DFT results

Task: estimate the r2SCAN+rVV10 with HSE06 band edges result for the cubic Sc<sub>3</sub>InN(111)/rhombohedral RbDyO<sub>2</sub>(0001) contact, lattice match 2 (remark: this method failed a lab check: a barrier's change between two metals on one substrate; 4f levels left out).
Answer: barrier height Φ<sub>Bn</sub> 4.32 eV and barrier height Φ<sub>Bp</sub> 0.717 eV

Q: What does r2SCAN+rVV10 with HSE06 band edges give for monolayer MoSSe (S side down) on Ru(10-10) (remark: this method failed a lab check: a barrier's change between two contacts, against spectra)?
A: The barrier height Φ<sub>Bn</sub> is 0.651 eV and the barrier height Φ<sub>Bp</sub> is 1.297 eV.

Q: What does r2SCAN with HSE06 band edges give for the TiGa<sub>3</sub>/CdS(0001) interface (remark: this method failed its lab check)?
A: The barrier height Φ<sub>Bn</sub> is -0.07 eV and the barrier height Φ<sub>Bp</sub> is 2.23 eV.

Q: What does r2SCAN+rVV10 with HSE06 band edges give for the cubic YP(100)/orthorhombic BaPdS<sub>2</sub>(010) contact (remark: this method failed a lab check: a barrier's change between two metals on one substrate)?
A: The barrier height Φ<sub>Bn</sub> is 0.159 eV and the barrier height Φ<sub>Bp</sub> is 1.04 eV.

Task: estimate the r2SCAN with hybrid band edges result for an a-Si<sub>0.6</sub>La<sub>0.4</sub>O<sub>1.8</sub> gate dielectric on InGaAs<sub>2</sub> (remark: a learned potential made the glass; this method failed its lab check).
Answer: CBO (Si<sub>0.6</sub>La<sub>0.4</sub>O<sub>1.8</sub> relative to InGaAs<sub>2</sub>) 3.786 eV and VBO (barrier for holes) 3.048 eV

Task: estimate the r2SCAN+rVV10 with HSE06 band edges result for the K(110)–Pb-terminated tetragonal perovskite-type PbTiO<sub>3</sub>(100) interface.
Answer: barrier height Φ<sub>Bn</sub> 0.37 eV

Q: What does r2SCAN+rVV10 with HSE06 band edges give for the hexagonal NiSb(10-10)/rhombohedral AlF<sub>3</sub>(01-12) contact (remark: this method failed a lab check: a barrier's change between two metals on one substrate)?
A: The barrier height Φ<sub>Bn</sub> is 3.21 eV and the barrier height Φ<sub>Bp</sub> is 7.54 eV.

Q: What does r2SCAN+rVV10 with HSE06 band edges give for the tetragonal NbAs(101)/monoclinic MnPS<sub>3</sub>(001) contact (remark: this method failed a lab check: a barrier's change between two metals on one substrate)?
A: The barrier height Φ<sub>Bn</sub> is 0.554 eV and the barrier height Φ<sub>Bp</sub> is 2.43 eV.

Q: What does r2SCAN+rVV10 with HSE06 band edges give for the Ir(001)–BN(0001) (layered boron nitride type) interface?
A: The barrier height Φ<sub>Bn</sub> is 4.12 eV.

Q: What does r2SCAN with HSE06 band edges give for the ZrAl<sub>3</sub>/InGaP<sub>2</sub>(110) interface (remark: this method failed its lab check)?
A: The barrier height Φ<sub>Bn</sub> is 0.76 eV and the barrier height Φ<sub>Bp</sub> is 0.97 eV.

Task: estimate the r2SCAN with HSE06 band edges result for the ErSi/In<sub>2</sub>AsP(110) interface (remark: this method failed a lab check: a barrier's change between two contacts on one III–V crystal; this method failed a lab check: a barrier's change between two nitrides or other such compounds on Si or Ge; 4f levels left out).
Answer: barrier height Φ<sub>Bn</sub> -0.46 eV and barrier height Φ<sub>Bp</sub> 1.21 eV

Q: What does r2SCAN with HSE06 band edges give for the ZrZn<sub>2</sub>/AlGaN<sub>2</sub>(0001) interface (remark: this method failed its lab check)?
A: The barrier height Φ<sub>Bn</sub> is 1.46 eV and the barrier height Φ<sub>Bp</sub> is 2.73 eV.

Q: What does r2SCAN+rVV10 with HSE06 band edges give for the TiN(100)–1L-MoSSe (Se side down) interface (remark: this method failed a lab check: a barrier's change between two contacts, against spectra)?
A: The barrier height Φ<sub>Bn</sub> is 0.267 eV and the barrier height Φ<sub>Bp</sub> is 1.68 eV.

Q: What does r2SCAN+rVV10 with HSE06 band edges give for the bcc Mo(111)/trigonal Ge<sub>2</sub>Sb<sub>2</sub>Te<sub>5</sub>(0001) contact (remark: this method failed a lab check: a barrier's change between two metals on one substrate)?
A: The barrier height Φ<sub>Bn</sub> is -0.219 eV and the barrier height Φ<sub>Bp</sub> is 0.552 eV.

Q: What does r2SCAN+rVV10 with HSE06 band edges give for the Rh(111)–orthorhombic perovskite-type LaScO<sub>3</sub>(010) interface?
A: The barrier height Φ<sub>Bn</sub> is 3.49 eV.

Task: estimate the r2SCAN with HSE06 band edges result for the CuSe<sub>2</sub>/Si(110) interface (remark: this method failed its lab check).
Answer: barrier height Φ<sub>Bn</sub> 0.23 eV and barrier height Φ<sub>Bp</sub> 0.89 eV

Q: What does r2SCAN with HSE06 band edges give for the Ca/6H-SiC(0001) interface (remark: this method failed its lab check)?
A: The barrier height Φ<sub>Bn</sub> is 1.14 eV and the barrier height Φ<sub>Bp</sub> is 1.77 eV.

Task: estimate the r2SCAN with HSE06 band edges result for the GdSi/Si(001) interface, with Ir segregation (remark: this method failed its lab check; 4f levels left out).
Answer: barrier height Φ<sub>Bn</sub> 0.41 eV and barrier height Φ<sub>Bp</sub> 0.71 eV

Task: estimate the r2SCAN with HSE06 band edges result for the Ho/InAlP<sub>2</sub>(001) interface (remark: this method failed a lab check: a barrier's change between two contacts on one III–V crystal; this method failed a lab check: a barrier's change between two nitrides or other such compounds on Si or Ge; 4f levels left out).
Answer: barrier height Φ<sub>Bn</sub> 0.490 eV and barrier height Φ<sub>Bp</sub> 1.74 eV

Task: estimate the r2SCAN+rVV10 with HSE06 band edges result for the cubic ScPd<sub>3</sub>(110)/monoclinic Cu<sub>2</sub>GeSe<sub>3</sub>(010) contact (remark: this method failed a lab check: a barrier's change between two metals on one substrate).
Answer: barrier height Φ<sub>Bn</sub> 0.01 eV and barrier height Φ<sub>Bp</sub> 0.47 eV

Task: estimate the r2SCAN+rVV10 with HSE06 band edges result for the hexagonal Mg(0001)/cubic ZrO<sub>2</sub>(111) contact (remark: this method failed a lab check: a barrier's change between two metals on one substrate).
Answer: barrier height Φ<sub>Bn</sub> 0.741 eV and barrier height Φ<sub>Bp</sub> 4.25 eV
Measurements on Mg on ZrO2 find a Schottky barrier for electrons of 2.6 eV (ALD film on (100) Si, internal photoemission).

Q: What does r2SCAN with HSE06 band edges give for Ca on InGaP2(110) (remark: this method failed a lab check: a barrier's change between two contacts on one III–V crystal; this method failed a lab check: a barrier's change between two nitrides or other such compounds on Si or Ge)?
A: The barrier height Φ<sub>Bn</sub> is 0.785 eV and the barrier height Φ<sub>Bp</sub> is 0.948 eV.

Q: What does r2SCAN+rVV10 with HSE06 band edges give for the tetragonal TiAl(101)/tetragonal KAgO(101) contact (remark: this method failed a lab check: a barrier's change between two metals on one substrate)?
A: The barrier height Φ<sub>Bn</sub> is 0.584 eV and the barrier height Φ<sub>Bp</sub> is 2.38 eV.

Task: estimate the r2SCAN+rVV10 with HSE06 band edges result for the Cu(111)–orthorhombic perovskite-type YAlO<sub>3</sub>(100) interface.
Answer: barrier height Φ<sub>Bn</sub> 3.36 eV